Sr2LaNbO6 (P21/c); r2SCAN shifted to the HSE06 gap; long-wavelength refractive index: 2.02; ε_∞: 4.07; RI at 589 nm: 2.06; long-wavelength Δn: 0.014; birefringence value (Δn) at λ = 589 nm: 0.016; Abbe coefficient: 31
kesterite-type Cu2CoSnSe4; r2SCAN shifted to the HSE06 gap; calculated absorption onset energy minus bandgap: 0.09 eV; threshold energy for direct absorption of 10 per micrometer: 1.53 eV; direct-transition absorption coefficient α(589 nm): 44 per μm; ideal solar cell efficiency for a 0.5 μm thick absorber with direct absorption only: 29.7 %
RuAl2 (001) (Fddd)/KO (111) (Cmce) interface; r2SCAN+rVV10; work of separation per unit area: 0.46 J/m2; shortest nearest-neighbor distance across the interface: 3.20 angstrom; interface dipole: 2.51 eV
orthorhombic Ag2CuF4 (Cmmm); r2SCAN+U; convex hull distance ΔE_hull: 119 meV atom⁻¹; density: 6.38 g/cc
Ta2Fe3Ge (P63/mmc); phonons alone in PBEsol, with the spins held in order, at 300 K; electron mean free path due to electron-phonon scattering at 300 K: 1.6 nm; electron-phonon resistivity ρ_e-ph at T = 300 K: 152.56 μΩ·cm
c-In2O3, Hf at the In position paired with the In vacancy; DFT (r2SCAN) (remark: the host may rearrange around Hf_In–v_In(+1)); E_b (Hf_{In}⁺¹ + V_{In}⁰ ⇌ (Hf_{In}–V_{In})⁺¹, positive means attraction): 0.52 eV
tetragonal Na7O2Br3 (I4/mmm); DFT (r2SCAN); calculated E_g: 2.64 eV
monoclinic Li3In(BO3)2 (P21/c); DFT (r2SCAN); Pugh's ductility index (B/G): 1.88; longitudinal sound velocity: 6.52 km/s; transverse elastic wave velocity v_t: 3.64 km/s; Debye sound velocity v_D: 4.05 km/s; θ_Debye: 565 K; minimum lattice contribution to the thermal conductivity: 1.7 W m-1 K-1
orthorhombic Ti4N3 (Cmmm); DFT (r2SCAN); density: 5.13 g/cc; energy above the convex hull of competing phases: 12 meV atom⁻¹; density of states at the Fermi energy: 0.52 per eV per atom
triclinic BeB9O13(OH)3 (P1); hybrid DFT (HSE06); calculated E_g: 9.56 eV
monoclinic K2BeCl4 (P21/m); r2SCAN+rVV10; convex hull distance ΔE_hull: 0.0 meV atom⁻¹; cohesive energy (E_coh): 3.68 eV atom⁻¹; density: 2.17 g/cc
4H-SiC (P63mc), P on Si's site next to a vacancy of C; DFT (r2SCAN); transition level ε(+3/+2) measured from the VBM: 0.16 eV; transition level ε(+2/+1) measured from the VBM: 0.60 eV; transition level ε(+1/0) measured from the VBM: 1.67 eV; transition level ε(0/-1) measured from the VBM: 2.02 eV
trigonal LiTlHfF6 (P-31c); hybrid DFT (HSE06); calculated E_g: 6.72 eV
RbLaSiSe4 (P21/m); r2SCAN+rVV10; calculated E_g^dir: 2.59 eV
C17H13NO5 (P-1); r2SCAN+rVV10 shifted to the HSE06 gap; calculated absorption onset energy minus bandgap: 0.07 eV; threshold energy for direct absorption of 10 per micrometer: 3.00 eV; direct-transition absorption coefficient α(589 nm): 0.00 per μm; ideal solar cell efficiency for a 0.5 μm thick absorber with direct absorption only: 4.9 %
Ba3Zr2VO9 (C2/m); r2SCAN+U shifted to the HSE06 gap; long-wavelength refractive index: 2.11; ε_∞: 4.43; RI at 589 nm: 2.16; long-wavelength Δn: 0.057; birefringence value (Δn) at λ = 589 nm: 0.069; threshold energy for direct absorption of 1 per micrometer: 4.09 eV